Computed values

Crystal & Space group & Theory & Wavenumber of the most intense infrared band [1/cm] & Integrated intensity of the strongest infrared absorption band [km/mol] & Total IR intensity [km/mol] & Highest polar LO phonon frequency [1/cm] \\
\hline
La₃ScS₆ & Pnnm & DFT-r2SCAN & 191 & 1514 & 6380 & 396 \\
DyAl₃(BO₃)₄ & R32 & DFT-r2SCAN & 1261 & 5066 & 17805 & 1468 \\
Ba4O3F2 & C2/m & DFT-r2SCAN & 155 & 837 & 4463 & 411 \\
Cs2IrOCl5 & Cmcm & r2SCAN+rVV10 and HSE06 & 301 & 188 & 800 & 822 \\
Na₅Gd₄Si₄O₁₆F & I4̄ & r2SCAN and HSE06 & 924 & 3931 & 18112 & 1036 \\
pyrochlore Er₂Sn₂O₇ & - & DFT-r2SCAN & 345 & 3960 & 8097 & 707 \\
PbTm₂Se₄ & Pnma & r2SCAN+rVV10 and r2SCAN & 119 & 376 & 2169 & 224 \\
spinel CdMn₂O₄ & - & r2SCAN+U and HSE06 & 476 & 2730 & 4756 & 702 \\